DFT results

Formula & Symmetry & Method & Total magnetic moment without the Dy 4f contribution [μB per formula unit] \\
\hline
GdDySe2I2 & Pmm2 & r2SCAN+rVV10 & 0.00 \\